Calculated properties

Calculations on HgLu₂Te₄ (space group #227) with r2SCAN+rVV10 yield a unit cell volume (Z = 8) of 1889 Å³.